DFT results

B27 iron monoboride | AM05 | total magnetic moment: 1.09 μB/formula unit